DFT results

crystal; symmetry; system; method; remark; magnetic moment [μ_B/atom]
tetragonal Ba6SrBi3F8; No. 123; -; DFT (PBEsol); -; 0.00
BaNiInO4; Pnma; -; r2SCAN+U; -; 0.00
cubic Na6ZnBr8; No. 225; -; r2SCAN+rVV10; -; 0.00
tetragonal Hf2Ti2Fe3Ir; No. 99; 2/2 superlattice; DFT-LDA; doubtful: the cells may be in different spin or electronic states, so their differences needn't come from the stated change; 0.00
rhombohedral Li5Sn2; No. 166; -; DFT (r2SCAN); -; 0.00
monoclinic Dy9Y6H4O15F11; No. 8; -; DFT (r2SCAN); 4f moments left out; 0.00
monoclinic Cd2Mn3O8; No. 12; -; DFT (r2SCAN); -; 0.00
monoclinic ScZr3N; No. 14; -; DFT (r2SCAN); -; 0.15
trigonal TiNb3O8; No. 164; -; r2SCAN+D3(BJ); -; 0.25
tetragonal HfZrCN; No. 123; -; DFT (r2SCAN); -; 0.00
monoclinic MnTe2S6; No. 12; -; r2SCAN+rVV10; -; 0.00
cubic Cs2KCeCl6; No. 225; -; r2SCAN+U; -; 0.10
D022 TaPd3; I4/mmm; -; MS2; -; 0.00
cubic Mo4MnGaSe8; No. 216; -3% isotropic strain within the (111) plane; hybrid DFT (HSE06); -; 0.29
orthorhombic SrLaNiO4; No. 63; -; r2SCAN+U; -; 0.14
Ti11Co4Pt9; P2/m; -; DFT (r2SCAN); -; 0.09
orthorhombic YCr2SiC; No. 63; -; DFT (r2SCAN); -; 0.00
monoclinic NiPt2O2(AsO4); No. 15; -; r2SCAN+U; -; 0.00
Co7Al; Fm-3m; +1.6% biaxial strain in the (001) plane; v2-sregTM; -; 1.36
tetragonal NbPd7; No. 139; -; DFT (r2SCAN); -; 0.00
ReO3-type titanium trifluoride; -; -; PBEsol+SOC; -; 0.25
FeRh2S4; P-1; +2% uniaxial strain along [001], other dimensions held; DFT (PBEsol); -; 0.00
cubic ZrFeCo4; No. 216; -; DFT (r2SCAN); -; 1.43
Ca3Ir(CN)3; P63/m; -; DFT (r2SCAN); -; 0.00